DFT results

Mo3S3Cl in R-3, (10-11) surface / RPBE / ΔE_CO* (RPBE): -0.94 eV
WC-type ruthenium monoboride, (11-21)-oriented surface / RPBE / ΔE_CO* (RPBE): -1.674 eV